DFT results

TbZn3 in Pnma, no. 62, (100) surface, Zn termination above Zn
functional: r2SCAN meta-GGA
WF: 3.99 eV

C15H10BBrF2N2 in P-1
functional: r²SCAN+rVV10
formation energy: -0.26 eV atom⁻¹

C4F2O2Tl in P-1, no. 2, +1.5% strain along [010], no Poisson relaxation
functional: r2SCAN meta-GGA
remark: doubtful
directionally averaged hole effective mass (harmonic mean): 2.877 m₀

glassy Hf0.72Al0.28O0.74N0.74
functional: r²SCAN+rVV10
remark: a learned potential made the glass; this method failed its lab check; its conductivities tend to be low
vibrational thermal conductivity at 100 K in the Allen–Feldman model: 0.356 W/mK
vibrational thermal conductivity at 150 K in the Allen–Feldman model: 0.492 W/mK
vibrational thermal conductivity at 200 K in the Allen–Feldman model: 0.603 W/mK
vibrational thermal conductivity at 250 K in the Allen–Feldman model: 0.690 W/mK
vibrational thermal conductivity at 400 K in the Allen–Feldman model: 0.838 W/mK
vibrational thermal conductivity at 500 K in the Allen–Feldman model: 0.887 W/mK

Nb4GaGeC2 in P-6m2
functional: r2SCAN meta-GGA
average imaginary part of the interband relative permittivity (800–2500 nm): 38

La4P2Cl3 in P-3m1
functional: r²SCAN+rVV10
Vzz(P): 0.70 ×10²¹ V/m²
EFG asymmetry parameter η at the P site: 0.00

Ba3MgNp2O9 in C2, no. 5
functional: r²SCAN+U
magnitude of the spin contribution to the neptunium magnetic moment in the presence of SOC: 1.64 Bohr magnetons

CuLa4Zn3 in P4/mmm, no. 123
functional: r2SCAN meta-GGA
ħω_p (intraband, unscreened): 4.09 eV
minimum unscreened plasma energy over polarizations: 3.36 eV
first (lowest) plasmon energy: 11.70 eV
LSPR quality factor −ε′/ε″ (λ = 633 nm): 0.17
solar absorptance αs (opaque): 38 %
luminous transmittance of a 10 nm thick film: 22 %